DFT-r2SCAN run on monoclinic HfO2 (P2_1/c), Ca_Hf-Sr_Hf (remark: the host may rearrange around Ca_Hf–Sr_Hf(-1); the host may rearrange around Ca_Hf(0)) finished: binding energy (positive if they attract) (Ca_Hf(0) + Sr_Hf(-1) → Ca_Hf–Sr_Hf(-1)) = 1.10 eV